| crystal | space group | functional | remark | result |
|---|---|---|---|---|
| Gd8AgGa7O24 | P-1 | r2SCAN meta-GGA | - | unit-cell volume (Z = 1) 460.0 Å³ |
| tetragonal SrTiO3 | - | HSE06 hybrid DFT | - | unit-cell volume (Z = 4) 236.8 Å³ |
| MgAgAs-type TiPtGe | - | DFT-LDA | - | unit-cell volume 202.5 Å³; number of formula units Z 4 |
| LiZrCo4 | F-43m | r2SCAN meta-GGA | - | unit-cell volume (Z = 4) 312.2 Å³; volume per atom 13.01 Å³ |
| RbNiSe2 | I-4m2 | DFT (PBEsol) | - | unit-cell volume 196.2 Å³; number of formula units Z 2; volume per atom 24.53 Å³ |
| Al4In3GaN8 | Cm | SevenNet-l3i5+D3(BJ) (machine-learned potential) | - | unit-cell volume 397.9 Å³; number of atoms in the cell 32; volume per atom 12.44 Å³ |
| HgZn6Te7 | R3m | MACE-MPA-0 (machine-learned potential) | - | unit-cell volume (hexagonal axes, 42 atoms) 1294 Å³ |
| AuGa | Pnma | HSE06 hybrid DFT | doubtful: it relaxed to a cell whose proportions differ from the given one's by over 8% | unit-cell volume (Z = 4) 141.6 Å³ |
| LiScSe2 | Fd-3m | r2SCAN+rVV10 | - | unit-cell volume (64 atoms) 1297 Å³ |
| GeSiO4 | Cmmm | WC | - | unit-cell volume 104.4 Å³; number of atoms in the cell 12 |
| Sr3Cd2As2S2 | R-3m | r2SCAN+rVV10 | - | unit-cell volume (hexagonal axes) 710.4 Å³; number of formula units Z 3 |
| Ca2MgO3 | P-3m1 | r2SCAN+D3(BJ) | - | unit-cell volume (6 atoms) 72.48 Å³ |
| B1 MgO | - | PBEsol+D3(BJ) | - | unit-cell volume (Z = 4) 72.79 Å³ |
| NaPrS2 | Fddd | DFT (PBEsol) | - | unit-cell volume 747.6 Å³; number of formula units Z 8 |
| CaZrPd6Si4 | P6/mmm | MACE-MPA-0 (machine-learned potential) | - | unit-cell volume (Z = 1) 200.1 Å³; volume per atom 16.67 Å³ |
| SnPbGe3Si | Cm | DFT (PBEsol) | - | unit-cell volume 321.6 Å³; number of atoms in the cell 12 |